MS2 predicts that cubic PbZrO3 [Pm-3m] has a unit-cell volume of 71.24 Å³ and a number of atoms in the cell of 5.
MACE-MPA-0 (machine-learned potential) predicts that IrSn2 [I4/mcm] has a unit-cell volume of 242.6 Å³ and a number of atoms in the cell of 12.
MACE-MPA-0 (machine-learned potential) predicts that ZnNiPd6 [P4/mmm] has a unit-cell volume (8 atoms) of 117.9 Å³.
DFT (r2SCAN) predicts that BaTa2O6 [Amm2] has a unit-cell volume of 264.8 Å³, a number of formula units Z of 2 and a volume per atom of 14.71 Å³.